Computed values

formula  symmetry  theory  average DOS within approximately ±0.2 eV of the Fermi level [states/eV per atom]  ⟨v_F⟩ [10⁵ m/s]  G_Hill [GPa]  Young's modulus (Voigt–Reuss–Hill average) [GPa]  elastic constant C11 [GPa]  elastic constant C12 [GPa]
ordered ZnSe0.5Te0.5  P4/mmm  vdW-DF2  0.533  4.090  24.06  62.44  80.70  36.63